Computed values

LiClO<sub>4</sub>·H<sub>2</sub>O [C2/c, #15] by r2SCAN meta-GGA => C44 14.7 GPa, C55 18.9 GPa, C66 19.8 GPa, C15 1.1 GPa, C25 -2.0 GPa, C35 -2.5 GPa
Zr<sub>4</sub>PdPt<sub>3</sub> [Pm, #6] by r2SCAN meta-GGA => C11 229 GPa, C12 160 GPa, C13 141 GPa, C22 242 GPa, C23 142 GPa, C33 187 GPa